First-principles data

| compound | symmetry | functional | Debye-averaged speed of sound [km s⁻¹] | fastest elastic wave speed in any crystal direction [km s⁻¹] | minimum acoustic velocity v_min over all propagation directions [km s⁻¹] | characteristic acoustic impedance of the polycrystalline material [MRayl] | amorphous limit of the lattice thermal conductivity at 300 K from the Cahill model [W m⁻¹ K⁻¹] |
|---|---|---|---|---|---|---|---|
| orthorhombic AlGe₂Si₂As | Pmn2₁ | r²SCAN+rVV10 | 4.18 | 6.74 | 3.22 | 24.6 | 0.88 |
| rhombohedral Zn₅Se₄S | R3m | r²SCAN+D3 | 2.71 | 5.00 | 1.92 | 24.0 | 0.64 |